DFT results

[r²SCAN+U+rVV10] Rb3LiMn2Cl8 (P-3m1, no. 164): mn* parallel to the (001) plane = 0.74 m_e, electron effective mass me* along the c direction = 0.70 m_e
[DFT-PBEsol] Na4ZnBi2 (R-3m, no. 166) (remark: doubtful: the gap is so narrow that the bands may be crossed or inverted): calculated band-gap energy = 0.1 eV
[DFT (r2SCAN)] Sc3ZrN4 (P2/c, no. 13): density = 5.08 g/cm3, E_coh = 6.78 eV/atom, density of states at the Fermi level = 0.16 per eV per atom
[DFT (r2SCAN)] Rh10BP4 (R-3m, no. 166): unscreened Drude plasma frequency ħω_p = 5.52 eV, smallest principal value of unscreened ħω_p = 4.56 eV, lowest volume plasmon energy Ep = 22.15 eV, plasmonic quality factor −ε1/ε2 at 633 nm = 0.23, αs (opaque sample) = 36 %, light transmittance τv of a 10 nm layer = 31 %
[DFT (r2SCAN)] ZrRhAuZn (I-4m2, no. 119): ρ × λ (worst axis) = 62.5 ×10⁻¹⁶ Ω m²
[rev-vdW-DF2] YInCl6 (C2/m, no. 12) (remark: doubtful): harmonic average of the effective mass of holes over crystal directions = 1.936 m_e
[hybrid DFT (HSE06)] Ta4NiIr7 (C2/m, no. 12): lowest zone-center optical phonon frequency (negative if imaginary) = 59.18 cm-1
[rev-vdW-DF2] BaCa3Ir2Ag2N2 (Fmmm, no. 69) (remark: doubtful: it includes the strain energy of another functional's geometry): formation energy = -0.6 eV/atom
[DFT (r2SCAN)] Rh3B2 (R-3c, no. 167): CIELAB lightness L* = 77, a* = 3, CIELAB b* = 18, CIELAB chroma C* = 19
[HSE06 + spin-orbit coupling] MgHg2Te3 (Cc, no. 9), hole carriers: thermopower at 600 K for a doping level of 1e+18 cm⁻³ = 559 μV/K, thermopower at 600 K for a doping level of 1e+19 cm⁻³ = 363 μV/K, thermopower at 600 K for a doping level of 1e+20 cm⁻³ = 179 μV/K, thermopower at 600 K for a doping level of 1e+21 cm⁻³ = 61 μV/K
[DFT (r2SCAN)] Mg2OSe (Pmmn), at 300 K: a-axis κph within one 100 nm crystallite = 5.2 W m-1 K-1, intragranular κ_lat along the b axis (grain size 100 nm) = 8.3 W m-1 K-1, intragrain lattice thermal conductivity along c for a grain size of 100 nm = 3.4 W m-1 K-1
[DFT (r2SCAN)] MnGa15As15Se (Cm, no. 8), (10-1) facet: specific surface energy = 0.7 J/m²
[MS1] Ti3VAl2N2 (P3m1, no. 156) (remark: doubtful: it includes the strain energy of another functional's geometry): formation energy = -1.1 eV/atom
[r²SCAN+rVV10 with HSE06 band edges] Cu2HgSnTe2Se2 (C2, no. 5), Mg_Cu center, in the growth that favours it most: ΔEf(q = +1) with the Fermi energy at the VBM = 0.34 eV, ΔEf(q = 0) with the Fermi energy at the VBM = 0.71 eV
[r²SCAN with HSE06 band edges] magnesium orthosilicate (Mg2SiO4) (Cmc2_1, no. 36), Ho_Mg center, site 4a at 0 0.11 0 (remark: 4f levels left out): (+/-) CTL above the VBM = 5.78 eV, (+/-) CTL below the CBM = 0.96 eV
[r²SCAN+rVV10] WSi2(001) (I4/mmm) on top of Na4OI2(001) (I4/mmm): closest atomic contact across the interface = 3.01 Å, interfacial dipole energy = 1.09 eV
[r²SCAN+rVV10] La2O3–SiO2–HfO2–Al2O3 glass (47 mol% La2O3, 34.8 mol% SiO2, 13.6 mol% HfO2, 4.5 mol% Al2O3) (remark: a learned potential made the glass): ε∞ = 3.68, relative permittivity εr (static) = 18.1
[r²SCAN + spin-orbit coupling] C16H11ClOSe (P-1, no. 2): valence-band spin-splitting energy = 0.00 meV, valence-band spin-splitting strength αv = 0.00 eV Å, conduction-band spin splitting = 0.00 meV, SOC-induced spin-splitting parameter α (conduction band) = 0.00 eV Å
[r²SCAN+rVV10] Nb3Te4(10-10) (P6_3/m) on top of AgInS2(101) (I-42d): closest atomic contact across the interface = 2.43 Å, interfacial dipole energy = -1.91 eV
[DFT (r2SCAN)] Cr2Ni5Rh (Immm, no. 71): ρ × λ (worst axis) = 7.34 ×10⁻¹⁶ Ω m², current spin polarisation P = -20 %
[r²SCAN+rVV10] Cs2Ag2TiS4 (P4_2/mcm, no. 132): Cs c-axis RMS displacement at 298 K = 0.143 Å, rms thermal displacement of Cs atoms normal to the c axis at 298 K = 0.140 Å, Ag c-axis RMS displacement at 298 K = 0.157 Å, rms thermal displacement of Ag atoms normal to the c axis at 298 K = 0.149 Å, Ti c-axis RMS displacement at 298 K = 0.104 Å, rms thermal displacement of Ti atoms normal to the c axis at 298 K = 0.094 Å
[hybrid DFT (HSE06)] Ti3Ni2Pt2As4 (Pm, no. 6): calculated band-gap energy = 0.0 eV
[r²SCAN+rVV10] Ba2GaAsO (P2_1/m, no. 11) (remark: without LO-TO splitting): ω_max(Γ) = 500 cm-1
[PET-OMAD-S (machine-learned potential)] TaMo2AlB8 (P6/mmm, no. 191) (remark: without LO-TO splitting): ω_max(Γ) = 877 cm-1
[DFT (r2SCAN)] DyNi10Si2 (P4/nmm, no. 129): density of states at the Fermi level = 0.73 per eV per atom
[DFT (r2SCAN)] Zr4InSiC2 (P-6m2, no. 187), C_i (q = 0) center, 32-atom cell: near-Fermi-level density of states (DOS, window half-width ≈ 0.4 eV) = 0.328 states/eV per atom
[GLLB-SC] CaK2Se2 (P-3m1), +1.6% biaxial strain in the (10-10) plane, other dimensions held: me* = 0.33 m_e
[DFT (r2SCAN)] AgPH2Se4 (P1, no. 1): electron effective mass at 20° from the c axis = 0.90 m_e, me* at 12° from [1−10] = 1.1 m_e, me* at 22° from [110] = 3.2 m_e
[DFT (r2SCAN)] BaNiIrP2 (I-4m2, no. 119): partial DOS of Ba 5d states at EF per eV and Ba atom = 0.56, partial DOS of Ni 3d states at EF per eV and Ni atom = 0.86, partial DOS of Ir 5d states at EF per eV and Ir atom = 0.71, partial DOS of P 3p states at EF per eV and P atom = 0.44
[WC] Cu2HfAs2 (P-3m1) (remark: without LO-TO splitting): ω_max(Γ) = 230 cm-1
[PET-OMat-S (machine-learned potential)] Ti2Nb4NiRu5 (I4/mmm, no. 139): atomic volume = 15 Å^3/atom
[hybrid DFT (HSE06)] Sr2PdO3 (Immm): calculated band-gap energy = 2.0 eV